Calculated properties

HSE run on VP₂O₇ in P2₁, no. 4 finished: magnetic moment = 1.0 μB per formula unit
GGA-PBEsol run on FeLaO₃ in Imma, no. 74 (remark: other calculations of this phase find no net moment) finished: magnetic moment = 2.91 μB per formula unit
HISS run on Mn₆SSe₂Te₃ in Pm, no. 6 (remark: not the ground state) finished: total magnetic moment per formula unit = 30.0 μB
WC run on CuSnF6 in R-3 (remark: doubtful: a missing or small moment may come from starting with too little spin, or none) finished: net magnetisation per formula unit = 0.00 μ_B
r2SCAN+rVV10 run on Bi₅Sr₂O₈Cl₃ in P4/mmm, no. 123 finished: net magnetisation per formula unit = 0.00 μ_B
r2SCAN+rVV10 run on Li7NBr4 in Immm finished: total spin moment per formula unit = 0.00 μB
TM run on Sn₂PtIrMn₂ in P4̄m2, no. 115 (remark: doubtful; another spin order may be lower) finished: magnetic moment = 7.12 μB/formula unit
GGA-PBE run on VTi₃O₈ in P6₃mc, no. 186 (remark: another spin order may be lower) finished: total spin moment = 1.00 μB/formula unit
PBEsol+SOC run on PdNiPt₁₀ in P2/m, no. 10 (remark: another spin order may be lower) finished: magnetic moment per formula unit = 0.71 μB
HSE run on CuZn5O6 in Cm (remark: another spin order may be lower) finished: net magnetic moment = 1.00 μB/formula unit
HSE run on MoTlO4 in Cmmm (remark: another spin order may be lower) finished: magnetic moment = 1.00 μB/formula unit
r²SCAN run on IrNaB in P6₃/mmc, no. 194 finished: total magnetic moment = 0.00 μB per formula unit
r²SCAN run on Na3Rh7B6 in F222 finished: total magnetic moment per formula unit = 0.00 μB
GGA-PBEsol run on Ni₂CoFeB₂ in Fmm2, no. 42 finished: magnetic moment = 3.02 μB per formula unit
r²SCAN run on BiTl₃Te in P4/nmm, no. 129 finished: total magnetic moment = 0.00 μB per formula unit
r²SCAN run on Pd₆S in P3̄1c, no. 163 finished: magnetic moment = 0.00 μB/formula unit